First-principles data

Within r2SCAN with HSE06 band edges, sulfur on the selenium site in Mg<sub>3</sub>SeS<sub>2</sub> [#71] (under the most favorable growth conditions for the defect) is found to have a formation energy with the Fermi level at midgap of -0.02 eV.

Within r2SCAN meta-GGA, Cu<sub>3</sub>Sn [#63] is found to have an average self-force constant of Cu of 74 N/m and an average self-force constant of Sn of 130 N/m.

Electron transport in Sr<sub>2</sub>MgTeO<sub>6</sub> [#12] was studied in HSE06+SOC, where its (S²σ/τ)_max at room temperature equals 2.7 ×10¹⁰ W/(m K² s), its (S²σ/τ)_max at T = 600 K equals 7.4 ×10¹⁰ W/(m K² s) and its (S²σ/τ)_max at T = 900 K equals 13 ×10¹⁰ W/(m K² s).

Within r2SCAN meta-GGA, MnIn<sub>2</sub>Cr<sub>2</sub>S<sub>6</sub> [#12] (remark: metallic, and in good metals electrons carry most of the heat) is found to have a K/G of 1.80, a longitudinal sound velocity of 5.17 km s⁻¹, a transverse acoustic velocity of 2.92 km s⁻¹, a mean acoustic wave velocity of 3.25 km s⁻¹, a Debye temperature of 360 K and a minimum lattice thermal conductivity of 0.85 W/(m K).